According to r2SCAN+rVV10, Na2Ba3PaS6 [C2/m, #12] has a field gradient Vzz (Na) of 0.34 ×10²¹ V/m², a field gradient's asymmetry (Na) of 0.43, a quadrupole coupling size (Na) of 0.867 MHz and a highest NQR line (Na) of 0.446 MHz. At the DFT (PBEsol) level, CsLiSeO4 [F-43m] shows a bulk modulus of 36 GPa.